Simulation summary

- Ni5Ca6O15 (P2_1): r2SCAN+U phonon entropy Sph(50 K) 21 J/(mol K), phonon entropy Sph(100 K) 96 J/(mol K), phonon entropy Sph(200 K) 291 J/(mol K), phonon entropy Sph(298 K) 468 J/(mol K), phonon entropy Sph(600 K) 858 J/(mol K), phonon entropy Sph(1000 K) 1173 J/(mol K)
- Sc2FeYO6 (Pna2_1): PET-OMat, harmonic, at constant volume, on a structure that the potential relaxed and DFT didn't MLIP harmonic CV(298 K) 196 J/(mol K)
- Pt8Co (I4/mmm), (100) face, 8.2 Å film: PBEsol+DMFT Sommerfeld constant 90.45 mJ/(mol K²)
- Al8Co2Fe (Immm): PBEsol+DMFT at 600 K with a fixed double counting magnetic-ion contribution to the states at the poorer edge of the DMFT gap (0 if there is no gap or a wide band sets it) 0.00 %, electronic heat capacity coefficient by DMFT 17.2 mJ/(mol K²)
- a-Si0.41B0.34Na0.25O1.46: r2SCAN+rVV10 (remark: a learned potential made the glass) vibrational entropy S_vib at room temperature 1.88 k_B per atom, zero-point energy 104 meV/atom
- Ti2S (P6_3/mmc): r²SCAN wavenumber of the lowest-lying optical phonon at the Brillouin zone centre (negative if imaginary) 117.5 1/cm, directionally averaged linear coefficient of thermal expansion (CTE) at room temperature 7.678 10⁻⁶/K, in-plane (⊥ c) coefficient of linear thermal expansion at room temperature 7.251 10⁻⁶/K, CTE ∥ c at room temperature 8.532 10⁻⁶/K, macroscopic Grüneisen parameter at room temperature 1.318, isobaric heat capacity at room temperature 67.35 J/(mol K) [experiment: Ti2S (η): linear thermal expansion coefficient = 10.5 10⁻⁶/K (293 K)]
- Al2Cu3Nb (P6_3/mmc): PBEsol+DMFT Sommerfeld constant 5.478 mJ/(mol K²)
- Ga2MgGeO6 (P2/c): PET-MAD, harmonic, on a structure that the potential relaxed and DFT didn't MLIP ratio of the top to the bottom of the first phonon gap (1 if gapless) 1.01, EZP (ML potential) 74.9 meV/atom, S_vib (298 K, MLIP) 164 J/(mol K)